Computed values

Sc3CuAl2 (P4/mmm) | r2SCAN-L | conventional cell volume: 110.5 Å³ | number of formula units Z: 1
Pb3P2As4Cl4 (P3m1) | optB88-vdW | unit-cell volume (13 atoms): 367.4 Å³ | volume per atom: 28.26 Å³
Pd (Fm-3m) | DFT-LDA | volume of the conventional unit cell: 56.57 Å³ | number of atoms in the cell: 4
beta-brass (CuZn) (Pm-3m) | GGA-PBE | unit cell volume: 26.04 Å³ | number of formula units Z: 1